DFT results

crystal, symmetry, case, theory, remark, result
AuTlSb, Pna21, -, r2SCAN+rVV10, -, ρλ figure of merit along the worst transport axis 87.5 ×10⁻¹⁶ Ω m²
KBiF6, "P4_2/mcm, no. 132", -, r2SCAN shifted to the HSE06 gap, -, refractive index at 589 nm (E ⊥ c) 1.49; refractive index n_c at 589 nm 1.48
IrPtGe2, "Pmc2_1, no. 26", -, r²SCAN, -, density of states at the Fermi level 0.14 per eV per atom
Cu3NbSe2S2, "Cmm2, no. 35", N_Se, r2SCAN with HSE06 band edges, further charges may be stable, number of unpaired electrons in the 0 charge state 1; number of unpaired electrons in the -1 charge state 0.00